Computed values

Within r²SCAN+U+rVV10, CrI3 (C2/m) is found to have an average electron effective mass of 2.10 m_e.
monoclinic Mg4Rh2In5 (P2/m) was studied in r²SCAN, where its second-order elastic constant C44 equals 22.3 GPa, its second-order elastic constant C55 equals 18.9 GPa, its second-order elastic constant C66 equals 16.3 GPa, its second-order elastic constant C15 equals -11.2 GPa, its second-order elastic constant C25 equals 11.3 GPa and its second-order elastic constant C35 equals -3.1 GPa.
Within r²SCAN with HSE06 band edges, antisite phosphorus on the arsenic sublattice in orthorhombic CdSiAsP (I2_12_12_1) (growth conditions giving the lowest defect formation energy) is found to have a ΔEf(q = +2) with the Fermi energy at the VBM of 0.61 eV and a ΔEf(q = 0) with the Fermi energy at the VBM of -0.04 eV.
Substitutional magnesium on the copper site in monoclinic YCuTeS (P2_1/c) was studied in HSE, where its ε(+/0) − Ev equals 1.13 eV and its Ec − ε(+/0) equals 0.00 eV.
tetragonal Ti3NbFe2(110) surface (P4/mmm) (film thickness 6.2 Å) was studied in MGGAC, where its DOS within ~0.2 eV of EF equals 0.752 states/eV per atom.
Ni2Ag3 (R-3m) was studied in TM, where its total magnetic moment per atom equals 0.12 μB/atom.
triclinic C13H13FN2OS (P-1) was studied in r²SCAN+rVV10, where its closest H–N contact distance equals 1.02 Å, its closest C–H contact distance equals 1.08 Å, its closest C–O contact distance equals 1.24 Å, its closest C–N contact distance equals 1.33 Å, its closest C–F contact distance equals 1.35 Å and its minimum C–C interatomic distance equals 1.37 Å.
Within r²SCAN+U and HSE06, BiScCr2O6 (R3) is found to have a maximum longitudinal piezoelectric coefficient e33* of 2.04 C/m², a longitudinal d_max of 10.6 pC/N, a maximum piezoelectric strain constant in shear of 9.5 pC/N, an unsigned hydrostatic piezo coefficient dh of 8.9 pC/N, a longitudinal g_max of 50.5 mV m/N and a max. thickness-mode k² of 9.4 %.
Within HSE06 with spin–orbit coupling, holes in Ba3Ag2S4 (C2/m) is found to have a maximum S²σ/τ at 300 K of 9.1 ×10¹⁰ W/(m K² s), a maximum S²σ/τ at 600 K of 23 ×10¹⁰ W/(m K² s) and a maximum S²σ/τ at 900 K of 35 ×10¹⁰ W/(m K² s).
Within r²SCAN+rVV10, monoclinic TiSn6F16 (C2/c) is found to have a second-order elastic constant C11 of 35.8 GPa, a second-order elastic constant C12 of 7.4 GPa, a second-order elastic constant C13 of 26.5 GPa, a second-order elastic constant C22 of 42.7 GPa, a second-order elastic constant C23 of 14.3 GPa and a second-order elastic constant C33 of 54.0 GPa.
Within r²SCAN+U, Ba2Y2CuPtO8 (Pnma) is found to have an average Bader volume of Ba of 22.6 Å³, an average Bader volume of Y of 12.0 Å³, an average Bader volume of Cu of 9.6 Å³, an average Bader volume of Pt of 12.1 Å³ and an average Bader volume of O of 12.9 Å³.
triclinic C10H15N9Zn (P-1) was studied in r²SCAN+rVV10, where its average electron effective mass equals 16.00 m_e.